First-principles data

At the r2SCAN+D3(BJ) level, Hg2Ga2S3Se (No. 160) shows a cell volume (hexagonal axes, 24 atoms) of 615.6 Å³. At the PET-OMat-S (machine-learned potential) level, LiSr3CaGaAs4 (Cm) shows a cell volume (Z = 2) of 546.9 Å³ and a volume per atom of 27.34 Å³. At the r2SCAN meta-GGA level, Hf3InB4Bi (No. 156) shows a cell volume of 135.3 Å³ and a number of atoms in the cell of 9. According to PET-OMat-S (machine-learned potential), ScAl3N4 (No. 221) has a cell volume of 75.13 Å³, a number of atoms in the cell of 8 and a volume per atom of 9.392 Å³. At the TM level, La2C (No. 123) shows a cell volume of 77.57 Å³, a number of formula units Z of 1 and a volume per atom of 25.86 Å³. At the r2SCAN meta-GGA level, Co2NiAlC (No. 123) shows a cell volume (Z = 1) of 51.55 Å³ and a volume per atom of 10.31 Å³. At the DFT-LDA level, Na2HfCl2Br4 (No. 12) shows a cell volume of 476.0 Å³, a number of formula units Z of 2 and a volume per atom of 26.45 Å³. At the PBE+D3(BJ) level, InGaS2 (P-6m2) shows a cell volume (8 atoms) of 189.2 Å³ and a volume per atom of 23.65 Å³.